Calculations on InAl2P2As (space group I-4m2) (on the lattice of GaAl2P2As) with hybrid DFT (HSE06) yield a calculated band gap of 2.11 eV.

Calculations on Cs2PtBi2 (space group Cmcm) with hybrid DFT (HSE06) yield a calculated band gap of 0.92 eV.